When orthorhombic Co₂CrS₄ (No. 74) is calculated with r2SCAN, the shear modulus is 52.7 GPa, the Young's modulus (Y) is 134 GPa, the transverse contraction ratio is 0.27, the density is 4.35 g cm⁻³, the inverse volume compressibility is 98.7 GPa and the AU is 0.11.

We ran r2SCAN on monoclinic Ca₆Ag₂Sn₇ (No. 12) and found that its shear modulus is 25.9 GPa, its Young's modulus (Y) is 65.5 GPa, its transverse contraction ratio is 0.26, its density is 5.08 g cm⁻³, its inverse volume compressibility is 46.3 GPa and its AU is 0.14.

We ran r2SCAN+rVV10 on monoclinic C₉H₇BrN₂O₄ (No. 4) and found that its shear modulus is 4.9 GPa, its Young's modulus (Y) is 13.1 GPa, its transverse contraction ratio is 0.33, its density is 1.96 g cm⁻³, its inverse volume compressibility is 12.3 GPa and its AU is 2.1.

We ran r2SCAN on tetragonal Be₈BC₂N (No. 123) and found that its shear modulus is 190 GPa and its Young's modulus (Y) is 427 GPa.

When rhombohedral Dy₂SbSe (No. 166) is calculated with r2SCAN+rVV10, the shear modulus is 47 GPa and the Young's modulus (Y) is 117 GPa.

We ran r2SCAN on ZrNb (P4/nmm) and found that its shear modulus is 25.9 GPa, its Young's modulus (Y) is 72.3 GPa, its transverse contraction ratio is 0.40, its density is 7.43 g cm⁻³, its inverse volume compressibility is 116 GPa and its AU is 2.5.

When tetragonal LaMgMnSi₂ (No. 119) is calculated with r2SCAN, the shear modulus is 62.8 GPa, the Young's modulus (Y) is 149 GPa, the transverse contraction ratio is 0.18, the density is 4.56 g cm⁻³, the inverse volume compressibility is 78.3 GPa and the AU is 0.11.

We ran r2SCAN on monoclinic La₆Cu₂Sn₇ (No. 12) and found that its shear modulus is 32.2 GPa, its Young's modulus (Y) is 82.4 GPa, its transverse contraction ratio is 0.28, its density is 6.98 g cm⁻³, its inverse volume compressibility is 61.6 GPa and its AU is 1.0.